| compound | space group | method | result |
|---|---|---|---|
| W2TiIrO8 | Cmm2 | r2SCAN | unit cell volume 264.8 Å³; number of formula units Z 2 |
| In4NP2As | Pm | GFN1-xTB (tight binding) | unit cell volume 194.1 Å³; number of atoms in the cell 8 |